Calculated properties

crystal; space group; system; method; remark; result
Fe2PdO5; C2/c; -; r2SCAN+U; -; "shortest Fe–O bond length 1.89 Å; shortest Pd–O bond length 1.98 Å"
h-WO3; P6/mmm; +2% biaxial strain in the (11-20) plane; LAK; doubtful; hole effective mass m_h* harmonically averaged over directions 1.889 m_0
TiIrPtZn; I-4m2; -; r2SCAN; -; phonon energy ħω below which 50% of the resistivity ρ(77 K) arises 12 meV
CuNi9O10; P-1; at 300 K; r2SCAN+U; -; "κ_ph ∥ a 13 W/(m K); LTC along the b-axis 13 W/(m K); lattice part of the thermal conductivity along c 11 W/(m K)"